We ran r2SCAN on La2Pd4AuSb3 (P-4m2) and found that its ratio of absorption cross-section to particle volume for a small sphere suspended in water at wavelengths of 400 to 700 nm is 19 μm²/μm³ and its ratio of absorption cross-section to particle volume for a small sphere suspended in water at wavelengths of 700 to 1350 nm is 7.6 μm²/μm³. We ran r2SCAN+rVV10 on amorphous silicon lanthanum oxide (La/(Si+La) = 0.23) (remark: a learned potential made the glass) and found that its isochoric specific heat capacity from harmonic phonons at 100 K is 0.222 J/(g K), its isochoric specific heat capacity from harmonic phonons at 150 K is 0.330 J/(g K), its isochoric specific heat capacity from harmonic phonons at 200 K is 0.417 J/(g K), its isochoric specific heat capacity from harmonic phonons at 250 K is 0.489 J/(g K), its isochoric specific heat capacity from harmonic phonons at 300 K is 0.549 J/(g K) and its isochoric specific heat capacity from harmonic phonons at 400 K is 0.637 J/(g K). When La2Co2Ge2C (C2/m) is calculated with r2SCAN, the band center ε_4s − EF of occupied Ge states is -8.80 eV, the Ge 4p PDOS per atom integrated over occupied states is 2.9, the band center ε_4p − EF of occupied Ge states is -2.76 eV, the C 2p PDOS per atom integrated over occupied states is 3.1 and the band center ε_2p − EF of occupied C states is -3.92 eV. We ran r2SCAN on CaLaRu2Si2 (P4mm) and found that its worst-axis ρ0λ is 22.5 ×10⁻¹⁶ Ω m². We ran r2SCAN on MgZn3O4 (I-42m) (+1% uniaxial strain along [100]) and found that its V/N is 12 Å^3/atom. We ran HSE06 on NaBaYCl6 (P-31c) and found that its calculated Eg is 6.7 eV. When cubic CuLaO3 is calculated with r2SCAN, the La 5d PDOS per atom integrated over occupied states is 1.1, the occupied La 5d band centre relative to the VBM is -3.21 eV, the La 4f PDOS per atom integrated over occupied states is 0.2, the occupied La 4f band centre relative to the VBM is -2.29 eV, the Cu 3d PDOS per atom integrated over occupied states is 8.9 and the occupied Cu 3d band centre relative to the VBM is -3.80 eV. When MgCs2H4 (I4/mmm) is calculated with LDA (remark: without LO-TO splitting), the ω_max(Γ) is 1073 cm^-1. We ran r2SCAN on Sn3YS6 (P2_1/m) and found that its stiffness matrix element C44 is 17.1 GPa, its stiffness matrix element C55 is 3.8 GPa, its stiffness matrix element C66 is 31.8 GPa, its stiffness matrix element C15 is 1.2 GPa, its stiffness matrix element C25 is 2.4 GPa and its stiffness matrix element C35 is 6.2 GPa. When C2/c CaAl4O7(100) on P-4m2 Si3Ge(210) [diamond structure (310)] is calculated with r2SCAN+rVV10, the ideal work of separation is 1.44 J/m², the shortest film–substrate distance is 1.68 Å and the interface dipole potential step ΔV is -1.67 eV. When a film of NiS(02-21) on LiAlGe(110) is calculated with r2SCAN+rVV10 (remark: this method failed a lab check: work of separation), the ideal work of separation is 1.46 J/m². When NaZr2(AsO4)3 (R-3c) is calculated with r2SCAN (remark: without LO-TO splitting), the ω_max(Γ) is 1011 cm^-1.